First-principles data

DFT (PBEsol) gives tetragonal ScCd2TaO6 (space group P4/mmm) a unit cell volume (Z = 1) of 127.3 Å³ and a volume per atom of 12.73 Å³.
r2SCAN meta-GGA gives monoclinic TiMoTaC3 (space group C2/m) a conventional cell volume (24 atoms) of 253.2 Å³ and a volume per atom of 10.55 Å³.